DFT results

- yttrium oxide (Y₂O₃) (#167): GGA-PBE unit cell volume (hexagonal axes, Z = 6) 440.2 Å³, volume per atom 14.67 Å³
- LaSn3Si3 (Cmc21): r²SCAN unit cell volume (28 atoms) 679.0 Å³
- Ru3RhSi4 (Im-3m): r²SCAN unit cell volume 200.3 Å³, number of formula units Z 2
- Pd₇Al₁₃ (#156): r²SCAN unit cell volume (20 atoms) 321.8 Å³
- PZT 50/50 (Pb₂ZrTiO₆) (#99): GGA-PBEsol unit cell volume 134.2 Å³, number of atoms in the cell 10, volume per atom 13.42 Å³
- Ga₂Al₂Sb₃As (#8): GGA-PBE unit cell volume 453.6 Å³, number of atoms in the cell 16, volume per atom 28.35 Å³
- HfZrN2 (P-6m2): SevenNet-0 (machine-learned potential) unit cell volume (4 atoms) 47.94 Å³, volume per atom 11.99 Å³
- Pd₅InSe (#123): r²SCAN unit cell volume (7 atoms) 115.8 Å³
- MnFe₂B₄ (#71): GGA-PBEsol unit cell volume 105.9 Å³, number of atoms in the cell 14, volume per atom 7.561 Å³
- MgZn3O4 (Pc): MACE-MPA-0 (machine-learned potential) unit cell volume 197.6 Å³, number of formula units Z 2
- Tl₂BaTe₂ (#166): r2SCAN+rVV10 unit cell volume (hexagonal axes, Z = 3) 667.4 Å³
- YTaAl (#129): r²SCAN unit cell volume 135.9 Å³, number of formula units Z 2